## Hf₂Pd₃CuAl₂ (space group P3m1)
r2SCAN results
free-carrier plasma energy without interband screening: 3.84 eV
minimum Drude plasma frequency over polarization directions: 2.02 eV
lowest-energy plasmon: 14.15 eV
total solar absorptance of an opaque surface: 49 %
fraction of daylight transmitted by a 10-nm-thick film: 34 %
hyperbolic window width: 0.00 eV

## Ca₄Pd₃Ag₂ (space group C2/m)
r2SCAN results
free-carrier plasma energy without interband screening: 4.17 eV
minimum Drude plasma frequency over polarization directions: 3.83 eV
lowest-energy plasmon: 8.91 eV
−Re(ε)/Im(ε) at a wavelength of 633 nm: 0.65
total solar absorptance of an opaque surface: 39 %
fraction of daylight transmitted by a 10-nm-thick film: 43 %

## La₃Pd₄Ag₂ (space group C2/m)
r2SCAN results
free-carrier plasma energy without interband screening: 2.93 eV
minimum Drude plasma frequency over polarization directions: 2.45 eV
lowest-energy plasmon: 9.51 eV
−Re(ε)/Im(ε) at a wavelength of 633 nm: 0.16
total solar absorptance of an opaque surface: 45 %
fraction of daylight transmitted by a 10-nm-thick film: 36 %

## La₂NiPt₃Si₄ (space group P4̄m2)
r2SCAN results
free-carrier plasma energy without interband screening: 4.31 eV
minimum Drude plasma frequency over polarization directions: 2.41 eV
lowest-energy plasmon: 15.86 eV
total solar absorptance of an opaque surface: 44 %
fraction of daylight transmitted by a 10-nm-thick film: 36 %
hyperbolic window width: 0.00 eV

## La₃Ni₄Al₄ (space group I4̄3m)
r2SCAN results
free-carrier plasma energy without interband screening: 2.45 eV
lowest-energy plasmon: 13.00 eV
total solar absorptance of an opaque surface: 44 %
fraction of daylight transmitted by a 10-nm-thick film: 23 %
mean imaginary part of the interband dielectric function from 800 to 2500 nm: 33

## Mg₂Pd₂Pt₃ (space group C2/m)
r2SCAN results
free-carrier plasma energy without interband screening: 3.28 eV
minimum Drude plasma frequency over polarization directions: 3.07 eV
−Re(ε)/Im(ε) at a wavelength of 633 nm: 0.35
total solar absorptance of an opaque surface: 36 %
fraction of daylight transmitted by a 10-nm-thick film: 21 %
hyperbolic window width: 0.00 eV

## La₃Au₄Zn₂ (space group Amm2)
r2SCAN results
free-carrier plasma energy without interband screening: 3.79 eV
minimum Drude plasma frequency over polarization directions: 3.63 eV
lowest-energy plasmon: 11.81 eV
−Re(ε)/Im(ε) at a wavelength of 633 nm: 0.61
total solar absorptance of an opaque surface: 38 %
fraction of daylight transmitted by a 10-nm-thick film: 32 %

## V6AlP (space group Pm-3)
r2SCAN results
free-carrier plasma energy without interband screening: 3.46 eV
lowest-energy plasmon: 20.07 eV
total solar absorptance of an opaque surface: 38 %
fraction of daylight transmitted by a 10-nm-thick film: 16 %
mean imaginary part of the interband dielectric function from 800 to 2500 nm: 50

## HfNbZn (space group Amm2)
r2SCAN results
free-carrier plasma energy without interband screening: 3.37 eV
minimum Drude plasma frequency over polarization directions: 2.54 eV
lowest-energy plasmon: 17.18 eV
total solar absorptance of an opaque surface: 40 %
fraction of daylight transmitted by a 10-nm-thick film: 20 %
hyperbolic window width: 0.00 eV

## EuGe2-type CaSi₂ (space group P3̄m1)
r2SCAN results
free-carrier plasma energy without interband screening: 2.99 eV
minimum Drude plasma frequency over polarization directions: 2.41 eV
lowest-energy plasmon: 0.74 eV
onset of interband transitions: 0.80 eV
transparency window width above the plasmon energy: 0.07 eV
total solar absorptance of an opaque surface: 59 %

## TiVPt₂ (space group P4/mmm)
r2SCAN results
free-carrier plasma energy without interband screening: 4.03 eV
lowest-energy plasmon: 12.27 eV
−Re(ε)/Im(ε) at a wavelength of 633 nm: 0.15
total solar absorptance of an opaque surface: 39 %
fraction of daylight transmitted by a 10-nm-thick film: 16 %
mean imaginary part of the interband dielectric function from 800 to 2500 nm: 38

## La2RhPt7P (space group Amm2)
r2SCAN results
free-carrier plasma energy without interband screening: 3.77 eV
minimum Drude plasma frequency over polarization directions: 2.78 eV
lowest-energy plasmon: 12.62 eV
−Re(ε)/Im(ε) at a wavelength of 633 nm: 0.16
total solar absorptance of an opaque surface: 39 %
fraction of daylight transmitted by a 10-nm-thick film: 21 %

## LaNiAu (space group C2/m)
r2SCAN results
free-carrier plasma energy without interband screening: 3.23 eV
minimum Drude plasma frequency over polarization directions: 3.09 eV
lowest-energy plasmon: 11.57 eV
−Re(ε)/Im(ε) at a wavelength of 633 nm: 0.11
total solar absorptance of an opaque surface: 43 %
fraction of daylight transmitted by a 10-nm-thick film: 27 %

## NbFe₆Ge₆ (space group P6/mmm)
r2SCAN results
free-carrier plasma energy without interband screening: 2.33 eV
minimum Drude plasma frequency over polarization directions: 2.05 eV
lowest-energy plasmon: 19.53 eV
total solar absorptance of an opaque surface: 46 %
fraction of daylight transmitted by a 10-nm-thick film: 19 %
hyperbolic window width: 0.00 eV

## Sr₃Cu₄Zn₇ (space group C2/m)
r2SCAN results
free-carrier plasma energy without interband screening: 4.94 eV
minimum Drude plasma frequency over polarization directions: 3.84 eV
lowest-energy plasmon: 10.50 eV
−Re(ε)/Im(ε) at a wavelength of 633 nm: 0.83
total solar absorptance of an opaque surface: 31 %
fraction of daylight transmitted by a 10-nm-thick film: 35 %

## ScGe3 (space group Cmcm)
r2SCAN results
free-carrier plasma energy without interband screening: 5.37 eV
minimum Drude plasma frequency over polarization directions: 3.47 eV
lowest-energy plasmon: 16.92 eV
−Re(ε)/Im(ε) at a wavelength of 633 nm: 0.37
total solar absorptance of an opaque surface: 34 %
fraction of daylight transmitted by a 10-nm-thick film: 19 %